First-principles data

vdW-DF3-opt2 predicts that monoclinic ThC2 has a unit cell volume of 184.3 Å³, a number of atoms in the cell of 12 and a volume per atom of 15.36 Å³.
PBE gives LuSc3Au4Sn4 (space group P-43m) a cell volume V (Z = 1) of 281.1 Å³.
PBEsol gives FeB4 (space group Pnnm) a conventional cell volume of 70.69 Å³ and a number of atoms in the cell of 10.
r2SCAN predicts that MnZrCa2O6 (space group Fm-3m) (remark: not the ground state) has a volume of the unit cell of 476.6 Å³ and a number of atoms in the cell of 40.
PET-OMat-S (machine-learned potential) gives K2CuF4 (space group Fmmm) (remark: not the ground state) a unit cell volume of 445.7 Å³, a number of atoms in the cell of 28 and a volume per atom of 15.92 Å³.
r2SCAN predicts that UCr4C4 (space group I4/m) has a cell volume (18 atoms) of 195.5 Å³.
r2SCAN predicts that Mo (space group Pm-3n) has a cell volume (8 atoms) of 127.0 Å³ and a volume per atom of 15.87 Å³.
PET-OMat-S (machine-learned potential) gives antifluorite Na2Te a unit-cell volume (12 atoms) of 394.7 Å³ and a volume per atom of 32.89 Å³.